| formula | space group | method | remark | result |
|---|---|---|---|---|
| Sr₃SnTe₄ | R3̄m | r²SCAN+rVV10 | - | unit cell volume (hexagonal axes, Z = 3) 862.1 Å³ |
| Sn₃Te₂S₂ | C2/m | rev-vdW-DF2 | - | cell volume 426.4 Å³; number of atoms in the cell 14 |
| anatase TiO₂ | I4₁/amd | AM05 | - | conventional cell volume 136.2 Å³; number of formula units Z 4; volume per atom 11.35 Å³ |
| Dy | P6₃/mmc | optB86b-vdW | - | unit cell volume 180.3 Å³; number of atoms in the cell 6 |
| CoAuAl | F-43m | EAM (force field) | not the ground state | cell volume V (Z = 4) 207.9 Å³; volume per atom 17.33 Å³ |
| RhCuGa4 | I41/amd | r2SCAN | - | unit cell volume 390.5 Å³; number of atoms in the cell 24 |
| Ba₃GeAlSn₂ | Imm2 | PBEsol | - | unit-cell volume 469.6 Å³; number of atoms in the cell 14 |
| Co₂Pt | P3̄m1 | r2SCAN | - | unit cell volume (Z = 1) 37.74 Å³ |
| ReIr3 | P63/mmc | HISS | - | unit-cell volume (Z = 2) 110.8 Å³ |
| PbTi₂SiO₆ | P4/mmm | PBEsol | - | cell volume (Z = 1) 115.9 Å³ |
| CSi2O6 | C2 | SevenNet-l3i5 (machine-learned potential) | - | unit cell volume (18 atoms) 193.8 Å³ |
| La₂Fe₁₇C₂ | C2/m | r2SCAN | - | conventional cell volume (Z = 2) 563.6 Å³; volume per atom 13.42 Å³ |